DFT results

1. Y2Ni4AgGe3 (P-4m2): r²SCAN G 35.4 GPa, modulus of elasticity 97.3 GPa, Poisson coefficient 0.38, mass density 7.57 g/cm^3, bulk modulus of elasticity 130 GPa, universal anisotropy index A^U 0.77
2. celsian (BaAl<sub>2</sub>Si<sub>2</sub>O<sub>8</sub>): r²SCAN G 38.3 GPa, modulus of elasticity 101 GPa, Poisson coefficient 0.31, mass density 3.37 g/cm^3, bulk modulus of elasticity 90.1 GPa, universal anisotropy index A^U 0.78 [experimental value: Young's modulus 100 GPa (celsian, ceramic), Poisson's ratio 0.32 (celsian, 298 K), density 3.37 g/cm³ (celsian, given as specific gravity)]
3. Sc<sub>2</sub>Pt<sub>2</sub>Ag (P4/mbm, no. 127): r²SCAN G 38.4 GPa, modulus of elasticity 105 GPa, Poisson coefficient 0.36, mass density 10.5 g/cm^3, bulk modulus of elasticity 125 GPa, universal anisotropy index A^U 0.52
4. LaNi2Al5 (Immm): r²SCAN G 67 GPa, modulus of elasticity 165 GPa
5. urusovite CuAlO(AsO<sub>4</sub>): r²SCAN G 37.2 GPa, modulus of elasticity 95.4 GPa, Poisson coefficient 0.28, mass density 3.92 g/cm^3, bulk modulus of elasticity 72.1 GPa, universal anisotropy index A^U 0.47 [experimental value: density 3.93 g/cm³ (urusovite, calculated from X-ray cell)]
6. Cu2GeTe3 (Imm2): r2SCAN+rVV10 G 25 GPa, modulus of elasticity 66 GPa
7. Cd<sub>2</sub>ZnAs<sub>2</sub> (I4<sub>1</sub>/acd, no. 142): r2SCAN+rVV10 G 22 GPa, modulus of elasticity 60 GPa
8. V<sub>4</sub>Mo<sub>2</sub>O<sub>15</sub> (C2/m, no. 12): r2SCAN+U G 35 GPa, modulus of elasticity 87 GPa
9. Ca<sub>2</sub>LaTaO<sub>6</sub> (R-3, no. 148): r²SCAN G 64.0 GPa, modulus of elasticity 166 GPa, Poisson coefficient 0.29, mass density 5.70 g/cm^3, bulk modulus of elasticity 132 GPa, universal anisotropy index A^U 0.38
10. Sr<sub>2</sub>ZnAs<sub>2</sub> (Ibam, no. 72): r2SCAN+rVV10 G 28.8 GPa, modulus of elasticity 72.8 GPa, Poisson coefficient 0.26, mass density 4.88 g/cm^3, bulk modulus of elasticity 50.8 GPa, universal anisotropy index A^U 0.11
11. Ba<sub>2</sub>SrY<sub>2</sub>Cu<sub>2</sub>PtO<sub>10</sub> (C2/m, no. 12): r²SCAN G 53.4 GPa, modulus of elasticity 139 GPa, Poisson coefficient 0.30, mass density 6.73 g/cm^3, bulk modulus of elasticity 111 GPa, universal anisotropy index A^U 0.69
12. Ca<sub>3</sub>Fe<sub>3</sub>(AsO<sub>4</sub>)<sub>4</sub> (P2<sub>1</sub>/c, no. 14): r2SCAN+U G 33 GPa, modulus of elasticity 83 GPa
13. Be<sub>2</sub>Zn<sub>3</sub>Al<sub>5</sub>As<sub>5</sub>Te<sub>5</sub> (P-4, no. 81): r²SCAN G 37 GPa, modulus of elasticity 93 GPa
14. Na5LaMo4O16 (I41/a): r²SCAN G 21.0 GPa, modulus of elasticity 55.5 GPa, Poisson coefficient 0.32, mass density 3.85 g/cm^3, bulk modulus of elasticity 51.4 GPa, universal anisotropy index A^U 0.14
15. Au<sub>2</sub>SiS<sub>3</sub> (Cmc2<sub>1</sub>, no. 36): r2SCAN+rVV10 G 14.3 GPa, modulus of elasticity 36.7 GPa, Poisson coefficient 0.28, mass density 6.43 g/cm^3, bulk modulus of elasticity 22.2 GPa, universal anisotropy index A^U 4.3
16. Y2Cu2Zn (Immm): r²SCAN G 25.4 GPa, modulus of elasticity 68.8 GPa, Poisson coefficient 0.35, mass density 6.29 g/cm^3, bulk modulus of elasticity 78.5 GPa, universal anisotropy index A^U 0.98